Computed values

## PbInSeI (No. 160)
r2SCAN+rVV10 results
energy separation between the two highest valence bands: 1.95 eV

## CsK2Ho(PO4)2 (No. 164), barium on the cesium site
r2SCAN with HSE06 band edges results
zero-phonon line for hole capture in charge state 0: 5.26 eV
lattice relaxation energy for hole capture by the 0 charge state: 1.60 eV
avg. phonon energy (h⁺ capture at q = 0): 46 meV
classical nonradiative hole-trapping barrier (defect charge 0 before capture): 2.09 eV
peak emission energy E_em for hole capture at charge 0 (if radiative): 3.66 eV
emission FWHM at 300 K for hole capture in charge state 0: 0.76 eV

## BaTi2O5 (BT2) (No. 62), under uniaxial strain of +1.6% in the [010] direction
PBEsol results
strain energy E_s: 1.752 meV/atom
applied uniaxial stress (σ > 0 for tension): 2.635 GPa

## Cd4SeTe3 (P4/mmm)
LDA results
formation energy per atom: -0.28 eV/atom

## perovskite calcium manganese oxide (No. 62)
HSE06 results
maximum magnitude of the atomic-sphere moment μ(Mn): 2.56 Bohr magnetons
experiment: ordered moment = 2.75 μB (orthorhombic perovskite, for Mn)

## lanthanum copper selenide (La6CuSe5) (No. 12)
r2SCAN+rVV10 results
N_5d(E_F) of La in states/(eV·La atom): 0.78
N_4f(E_F) of La in states/(eV·La atom): 0.13
N_3d(E_F) of Cu in states/(eV·Cu atom): 0.063
N_4p(E_F) of Se in states/(eV·Se atom): 0.078

## CsLiCdSe2 (Cm)
HSE06 results
calculated energy gap: 2.64 eV

## Na2Pb2S3 (R-3m)
r2SCAN+rVV10 results
D_calc: 5.36 g/cm3
decomposition energy (negative if stable): 25 meV/atom
atomization energy per atom: 3.42 eV/atom

## pyrochlore LHO (No. 227), chlorine on the oxygen site, Wyckoff position 48f (0.42, 0.12, 0.12), at the chemical potential limit most favorable to the defect
r2SCAN with HSE06 band edges results
formation energy at the VBM for charge state +1: -2.41 eV

## rubidium zinc palladium fluoride (Rb2ZnPdF6) (No. 225)
r2SCAN results
nearest-neighbour Zn–F distance: 2.03 Å
nearest-neighbour Pd–F distance: 2.18 Å
nearest-neighbour Rb–F distance: 2.98 Å

## epsilon-bismuth sesquioxide, ε_biax = +1.5% in the (100) plane
PBEsol results
static k value: 33.6
experiment: unstrained Bi2O3 (P21/c): static permittivity = 40

## Gd3(BO3)2F3 (No. 15)
r2SCAN results
electric field gradient V_zz at B: 2.86 ×10²¹ V/m²
η_Q(B): 0.10
absolute value of eQV_zz/h at the boron nucleus: 2.80 MHz
highest NQR transition frequency for B: 1.40 MHz

## Rb5H4At (No. 12)
r2SCAN+rVV10 results
formation energy per atom: -0.48 eV/atom

## Y-Mg compound YMg5 (No. 11)
r2SCAN results
magnetization M: 0.00 μB/atom

## sodium calcium thorium selenide (Na2CaThSe4) (No. 10)
r2SCAN+rVV10 results
energy above hull (E_hull): 12 meV/atom
atomization energy per atom: 4.60 eV/atom
D_calc: 4.95 g/cm3
formation enthalpy with spin-orbit coupling: -1.892 eV/atom

## calcium silver zirconium fluoride (CaAg2ZrF8) (No. 47)
r2SCAN shifted to the HSE06 gap results
static refractive index n(0): 1.60
electronic contribution to the dielectric constant: 2.57
refractive index n (λ = 589 nm): 1.62
Δn(λ → ∞): 0.013
Δn at 589 nm: 0.015
Abbe no.: 58

## calcium yttrium platinum oxide (CaY2PtO6) (No. 14)
r2SCAN results
energy above hull (E_hull): 67 meV/atom
atomization energy per atom: 6.09 eV/atom
D_calc: 6.68 g/cm3
formation enthalpy with spin-orbit coupling: -2.791 eV/atom

## RbAgHfTeSeS (No. 11)
r2SCAN+rVV10 results
real part of the dielectric function at 633 nm: 9.7
imaginary permittivity ε″ at 633 nm: 1.8

## lanthanum ytterbium sulfide (LaYbS3) (No. 62)
r2SCAN results
average QTAIM charge of La: 1.97 e
average QTAIM charge of Yb: 1.86 e
average QTAIM charge of S: -1.27 e

## thorium protactinium oxide (Th9PaO20) (No. 2)
r2SCAN results
conduction-band effective mass at 17° from [011]: 7.1 m_0
effective mass m_n* for electrons 2° away from the a axis: 14 m_0

## Cu2B2Se3S (No. 5), conduction-band electrons
HSE06+SOC results
Seebeck coefficient S at T = 600 K and doping concentration 1e+18 cm⁻³: -491 μV/K
Seebeck coefficient S at T = 600 K and doping concentration 1e+19 cm⁻³: -299 μV/K
Seebeck coefficient S at T = 600 K and doping concentration 1e+20 cm⁻³: -149 μV/K
Seebeck coefficient S at T = 600 K and doping concentration 1e+21 cm⁻³: -64 μV/K

## SrRh2B2N (No. 139), (001) slab, terminated by SrN over B
r2SCAN results
electron work function: 2.05 eV

## C6H18Cl2N2O2 (No. 2)
r2SCAN+rVV10 results
nearest-neighbour H–O distance: 0.98 Å
nearest-neighbour H–N distance: 1.03 Å
nearest-neighbour C–H distance: 1.09 Å
nearest-neighbour C–O distance: 1.42 Å
nearest-neighbour H–Cl distance: 2.05 Å

## Mg-Zr-In compound Mg2ZrIn4 (No. 139)
r2SCAN results
N(E_F): 0.26 per eV per atom

## zirconium copper germanide (Zr4CuGe) (No. 97), (111) slab
r2SCAN results
electron work function: 3.74 eV

## CuGaCrO4 (P4122)
r2SCAN+U shifted to the HSE06 gap results
calculated E_onset − E_g: 0.00 eV
threshold energy for direct absorption of 10 per micrometer: 2.44 eV
α_direct at λ = 589 nm: 0.00 per μm
theoretical maximum power conversion efficiency of a 0.5 μm thick solar cell from direct absorption: 15.1 %

## TaTi2SiC4 (No. 156)
r2SCAN results
remark: without LO-TO splitting
highest Γ-point phonon frequency: 769 cm-1

## TiRh3 (Pm-3m), (111) surface, 13.2 Å film
optB88-vdW results
remark: doubtful: it includes the strain energy of another functional's geometry
E_surf: 2.41 J m-2

## Ba2Au3Ga6 (P-62m)
r2SCAN results
calculated energy gap: 0.00 eV

## strontium manganese tin oxide (Sr3MnSn2O9) (No. 164)
HSE06 results
calculated direct band gap: 2.92 eV
calculated band-gap energy (incl. SOC): 2.57 eV

## scandium zirconium silicide (ScZrSi) (No. 129)
r2SCAN results
N(E_F): 0.64 per eV per atom

## SrSb2S4 (No. 14)
r2SCAN+rVV10 results
m_e*: 2.20 m_0